crystal, space group, case, functional, remark, result
VRh6Al, P4/mmm, -, r2SCAN, -, V 3d electron count per atom (filled states) 3.7; barycentre of the filled part of the V 3d band referenced to the Fermi energy -2.25 eV; Rh 4d electron count per atom (filled states) 8.2; barycentre of the filled part of the Rh 4d band referenced to the Fermi energy -2.93 eV; Al 3p electron count per atom (filled states) 2.1; barycentre of the filled part of the Al 3p band referenced to the Fermi energy -3.96 eV
NiCuIn4, P4/mmm, -, LDA, -, min. optical phonon freq. at Γ (imag. as negative) 77.03 1/cm
SrAg2SnSe2S2, C2, -, r2SCAN+rVV10, -, electric field gradient Vzz at Sn 1.81 ×10²¹ V/m²; η of the EFG at Sn 0.10; electric field gradient Vzz at Se 25.8 ×10²¹ V/m²; η of the EFG at Se 0.67; electric field gradient Vzz at S 11.2 ×10²¹ V/m²; η of the EFG at S 0.64
C24H36CoN2O8, P1, -, r2SCAN+rVV10, -, hole effective mass along [100] 49 mₑ
Li5PS, P4/mmm, +1.6% uniaxial strain along [001], r2SCAN+D3(BJ)-ATM, -, static dielectric constant ε0 13.7
Cs2LiRuBr6, P-3m1, -, r2SCAN+rVV10, -, formation energy relative to the convex hull 0.0 meV atom⁻¹; cohesive energy of the solid 3.26 eV/atom; ρ_calc 4.68 g/cm3
LaTiSbO6, P312, -, r2SCAN, -, density of states effective mass for electrons 1.3 mₑ; effective density of states for electrons at T = 300 K 3.6e+19 cm⁻³; energy offset of the second conduction band from the first 0.67 eV; mh 7.7 mₑ; hole DOS mass mdh 22 mₑ; effective density of states in the valence band at 300 K 2.7e+21 cm⁻³
Co3GeSi2, P6/mmm, -, r2SCAN, "metallic, and in good metals electrons carry most of the heat", K/G 1.58; longitudinal speed of sound 7.37 km s⁻¹; transverse sound velocity 4.32 km s⁻¹; Debye-averaged speed of sound 4.79 km s⁻¹; Debye temperature θD 613 K; minimum lattice thermal conductivity 1.6 W/mK